Task: estimate the the Bethe-Salpeter equation (on r2SCAN's bands) result for Cl6GeRb2 [Fm-3m].
Answer: BSE-calculated electron–hole binding energy of the lowest-lying spin-singlet exciton 1.163 eV, energy of the first bright exciton relative to the lowest singlet exciton 631 meV, splitting between the lowest singlet and the first non-dark singlet 631 meV, total oscillator strength per unit volume of the lowest-energy bright exciton 0.82 per nm³, oscillator strength of the first bright exciton along its strongest polarization direction 0.8 per nm³ and exciton singlet–triplet splitting 227.8 meV

Task: estimate the the Bethe-Salpeter equation (on r2SCAN's bands) result for HgCN2 [P21/c].
Answer: BSE-calculated electron–hole binding energy of the lowest-lying spin-singlet exciton 0.536 eV, exciton singlet–triplet splitting 169.5 meV and splitting between the lowest singlet and the first non-dark singlet 134 meV